crystal & symmetry & theory & total magnetic moment per atom [μB/atom] \\
\hline
Fe3Pt4Ag & P4/mmm & r2SCAN & 1.38 \\